Computed values

We ran r²SCAN on CdSiAsP (space group I212121) and found that its maximum polar-mode LO frequency ω_LO is 479 cm⁻¹. When CaF2 (calcium fluoride) (space group P42/mnm) is calculated with r²SCAN, the maximum polar-mode LO frequency ω_LO is 504 cm⁻¹. Measurements on CaF2 (fluorite, Fm-3m) find a zone-centre LO phonon of 473 cm⁻¹. When La3O12Sc4Y (space group Pm) is calculated with r²SCAN, the maximum polar-mode LO frequency ω_LO is 669 cm⁻¹. When GeO6SrTe (space group P-31c) is calculated with r²SCAN, the maximum polar-mode LO frequency ω_LO is 740 cm⁻¹. We ran r²SCAN on Ca2MgTeO6 (space group C2/m) and found that its maximum polar-mode LO frequency ω_LO is 794 cm⁻¹. When MgZnTe2 (space group P-4m2) is calculated with r2SCAN and r2SCAN+rVV10, the maximum polar-mode LO frequency ω_LO is 306 cm⁻¹. When Sb2Se5Sn (space group P1) is calculated with r2SCAN and r2SCAN+rVV10, the maximum polar-mode LO frequency ω_LO is 252 cm⁻¹. When AgBiS4Zr (space group Imma) is calculated with r²SCAN, the maximum polar-mode LO frequency ω_LO is 336 cm⁻¹. We ran r2SCAN and r2SCAN+rVV10 on Al2As2Ba (space group P21/c) and found that its maximum polar-mode LO frequency ω_LO is 384 cm⁻¹. We ran r2SCAN and r2SCAN+rVV10 on Rb2S5Si2 (space group C2/c) and found that its maximum polar-mode LO frequency ω_LO is 643 cm⁻¹. When FeSO4 (space group Pnma) is calculated with r2SCAN+U and HSE06, the maximum polar-mode LO frequency ω_LO is 1239 cm⁻¹. We ran r²SCAN on BCa2ClO3 (space group P21/c) and found that its maximum polar-mode LO frequency ω_LO is 1353 cm⁻¹. We ran r2SCAN and r2SCAN+rVV10 on AgAlP2S6 (space group C2) and found that its maximum polar-mode LO frequency ω_LO is 584 cm⁻¹. We ran r²SCAN on Pr3Si6N11 (space group P4bm) and found that its maximum polar-mode LO frequency ω_LO is 1181 cm⁻¹. We ran r²SCAN on BaNb2O4 (space group Pbcm) and found that its maximum polar-mode LO frequency ω_LO is 680 cm⁻¹. We ran r²SCAN on CuLuS3Sr (space group Cmcm) and found that its maximum polar-mode LO frequency ω_LO is 300 cm⁻¹.